Calculated properties

Calculations on orthorhombic perovskite DyNiO₃ with r2SCAN+U yield an enthalpy of formation of -2.54 eV per atom.
With r²SCAN, we obtain for Tl₂PdCl₃Br (#38) an enthalpy of formation of -0.97 eV per atom.
Calculations on C₆H₅ClN₂ (#2) with rVV10 yield an enthalpy of formation of -0.12 eV per atom.
With r²SCAN, we obtain for Pd₃CuAl (#65) an enthalpy of formation of -0.52 eV per atom.
Calculations on Sm₄GaSbS₉ (#41) with vdW-DF-cx yield an enthalpy of formation of -1.66 eV per atom.
Calculations on BaSrSi (#216) with HSE yield an enthalpy of formation of -0.36 eV per atom.
Calculations on EuIr₂Si₂ (#139) with rev-vdW-DF2 yield an enthalpy of formation of -0.97 eV per atom.
Calculations on PtPdSi2 (P4/mmm) with TM yield an enthalpy of formation of -0.35 eV per atom.
With r²SCAN, we obtain for Ta₂NiRu₅B₂ (#127) an enthalpy of formation of -0.43 eV per atom.
With MS1, we obtain for Ti₄NiAl₅ (#123) (remark: doubtful: it includes the strain energy of another functional's geometry) an enthalpy of formation of -0.49 eV per atom.
Calculations on TaNb7N4 (P3m1) with r2SCAN+SOC yield an enthalpy of formation of -0.92 eV per atom.
With revTPSS, we obtain for TaRu₃ (#25) (remark: doubtful: it includes the strain energy of another functional's geometry) an enthalpy of formation of -0.09 eV per atom.
Calculations on Tl₂InGaTe₄ (#121) with r2SCAN+rVV10 yield an enthalpy of formation of -0.46 eV per atom.
Calculations on AgAu₂Cu₅ (#65) with GGA-PBEsol yield an enthalpy of formation of -0.01 eV per atom.
With GGA-PBEsol, we obtain for SrCu₂GeTe₄ (#121) an enthalpy of formation of -0.36 eV per atom.
Calculations on RbK₂SbCl₆ (#146) with r2SCAN+rVV10 yield an enthalpy of formation of -1.81 eV per atom.